According to r2SCAN meta-GGA, intermetallic Zr$_3$Nb$_2$NiBi$_3$ in P6$_3$/mcm has a density of 10.20 g/cm³, an energy above competing phases of 88 meV/atom, a cohesive energy of 4.89 eV/atom and a states at Fermi level of 0.63 per eV per atom.

At the r²SCAN+rVV10 level, Cl$_3$F$_5$Ru$_2$ in C2 shows a density of 3.48 g/cm³, an energy above competing phases of 133 meV/atom, a cohesive energy of 3.59 eV/atom and a states at Fermi level of 0.40 per eV per atom.

At the DFT (PBEsol) level, Ge$_2$Si in Fm-3m shows a density of 5.024 g/cm³, a mean distance to the nearest neighbour of 2.650 Å, a lattice constant a of 6.120 Å and a mean distance from the Ge site to its 10 nearest neighbours of 2.896 Å.

According to r2SCAN meta-GGA, Li$_2$CuSb (lithium copper antimonide) in F-43m has a density of 5.30 g/cm³, an energy above competing phases of 33 meV/atom and a cohesive energy of 2.87 eV/atom.

According to r²SCAN+rVV10, Ca$_2$AuSb (calcium gold antimonide) in Pnma has a density of 5.96 g/cm³, an energy above competing phases of 41 meV/atom, a cohesive energy of 3.76 eV/atom and a states at Fermi level of 0.29 per eV per atom.

According to r2SCAN meta-GGA, MgAlCH in P6$_3$mc has a density of 2.40 g/cm³ and a cohesive energy of 3.97 eV/atom.

At the r2SCAN meta-GGA level, CdGeLi$_2$O$_4$ in I-4 shows a density of 4.60 g/cm³, an energy above competing phases of 43 meV/atom and a cohesive energy of 4.33 eV/atom.

At the r2SCAN meta-GGA level, Sc2Rh5CuB2 in #127 shows a density of 8.84 g/cm³, an energy above competing phases of -31 meV/atom, a cohesive energy of 5.93 eV/atom and a states at Fermi level of 0.50 per eV per atom.

At the DFT (PBEsol) level, B4PN3 in Cm shows a density of 3.319 g/cm³, a mean distance to the nearest neighbour of 1.626 Å, a lattice constant a of 10.21 Å, a lattice constant b of 2.704 Å, a lattice constant c of 4.748 Å and a β of the conventional cell of 117.5 °.

At the r2SCAN meta-GGA level, LaMgPd in P-62m shows a density of 6.21 g/cm³, a cohesive energy of 3.91 eV/atom and a states at Fermi level of 0.72 per eV per atom.

According to rev-vdW-DF2, SrCd$_2$Br$_6$ (strontium cadmium bromide) in Pbcn has a density of 4.85 g/cm³ and an energy above competing phases of 40 meV/atom.

When LiBO2 (P21/c) is measured, the density is 2.18 g/cm³. According to r2SCAN meta-GGA, LiBO2 in P41212 has a density of 2.85 g/cm³, an energy above competing phases of 17 meV/atom and a cohesive energy of 5.91 eV/atom.

According to r²SCAN+U, CsNiO$_2$ (cesium nickel oxide) in I-42d has a density of 5.27 g/cm³.

At the r2SCAN meta-GGA level, CK$_4$O$_4$ in I-4 shows a density of 2.65 g/cm³, an energy above competing phases of 187 meV/atom and a cohesive energy of 3.96 eV/atom.

At the DFT (PBEsol) level, LiZnF$_3$ (lithium zinc fluoride) in Cm shows a density of 3.97 g/cm³.

At the DFT (PBEsol) level, ScTiMo$_2$C$_4$ (scandium titanium molybdenum carbide) in P-3m1 shows a density of 6.68 g/cm³ and a states at Fermi level of 0.57 per eV per atom.